* K₂TeI₄ in P4/mmm: r2SCAN+rVV10 calculated band gap 0.86 eV
* CsFeTiO₄ in R-3m: r2SCAN+U calculated band gap 3.33 eV